Simulation summary

Formula  Symmetry  Case  Functional  Remark  Result
rhombohedral Fr$_5$CuSb$_2$  No. 166  -  r²SCAN+rVV10  -  number of 3d electrons per copper atom in filled states 9.8; Cu 3d-band center vs. VBM (occupied states) -1.93 eV; number of 5s electrons per antimony atom in filled states 1.8; Sb 5s-band center vs. VBM (occupied states) -7.88 eV; number of 5p electrons per antimony atom in filled states 4.7; Sb 5p-band center vs. VBM (occupied states) -0.95 eV
trigonal MgGeTeO$_6$  No. 163  substitutional Al impurity at the Ge site  r²SCAN with HSE06 band edges  further charges may be stable  number of unpaired spins in charge state 0 1; number of unpaired spins in charge state -1 0.00
triclinic Zn$_2$P$_4$O$_{12}$·8H$_2$O  No. 2  -  r²SCAN  -  bulk modulus B 38 GPa
Sn2Si3C4Ge  P3m1  -0.5% uniaxial strain along [11-20]  r²SCAN  -  volume per atom 14.5 Å3/atom
orthorhombic Zr$_2$IrAu  No. 38  -  r²SCAN  metallic, and in good metals electrons carry most of the heat  Pugh's ratio B/G 3.24; longitudinal sound velocity 4.36 km s⁻¹; transverse sound velocity 2.04 km s⁻¹; Debye-averaged speed of sound 2.30 km s⁻¹; Θ$_D$ 255 K; κ$_L$,min 0.65 W m-1 K-1
tetragonal CsCoC$_4$O$_4$  No. 82  neutral Co vacancy, simulation box of 40 atoms  GGA-PBEsol  -  computed largest spacing between adjacent energy levels near the Fermi level 2.722 eV; computed occupied-unoccupied gap 0.403 eV
hexagonal Zr$_6$MnTe$_2$  No. 189  -  r²SCAN  -  net magnetic moment μ 0.26 Bohr magnetons per atom
C16H16N2O4Se  C2/c  -  r²SCAN+rVV10  -  volume per atom 9.4 Å3/atom